First-principles data

compound, space group, case, functional, remark, result
Ag4Zn3, P6/mmm, -, DFT-r2SCAN, -, CIE 1976 lightness 88; redness (a*) 1; CIELAB yellow-blue coordinate b* 1; C* 1
Cu2SiTe3, Cc, -, DFT (LDA), doubtful: it includes the strain energy of another functional's geometry, E_f 0.08 eV atom⁻¹
KBr2, C2/m, -, DFT-PBEsol, -, unit-cell edge length a 8.762 Å; b-axis lattice constant 4.905 Å; lattice constant c 11.96 Å; calculated density 2.715 g/cm³; average nearest-neighbor distance ⟨d_NN⟩ 2.899 Å; conventional-cell β 108.9 °
AgCd2GaS4, Pmn21, holes, r²SCAN+SOC, -, 300 K Seebeck coefficient when doped to 1e+18 carriers per cubic centimeter 540 μV/K; 300 K Seebeck coefficient when doped to 1e+19 carriers per cubic centimeter 344 μV/K; 300 K Seebeck coefficient when doped to 1e+20 carriers per cubic centimeter 171 μV/K; 300 K Seebeck coefficient when doped to 1e+21 carriers per cubic centimeter 71 μV/K
ZrPd8, I4/mmm, -, DFT-PBEsol, -, lowest zone-center optical phonon frequency (negative if imaginary) 127.2 cm-1
InSe2, Cmcm, -, DFT-r2SCAN, -, volume-specific absorption cross-section σ_abs/V of a small sphere in H₂O (400–700 nm) 8.8 μm²/μm³; volume-specific absorption cross-section σ_abs/V of a small sphere in H₂O (700–1350 nm) 4.7 μm²/μm³
Li2SnN2, P-3m1, -, DFT-HSE06, -, calculated E_g^dir 3.585 eV
Nb3Co2NiSi3, P3m1, -, DFT (LDA), -, electronic DOS in a window of about ±0.2 eV centered on the Fermi energy 0.444 states/eV per atom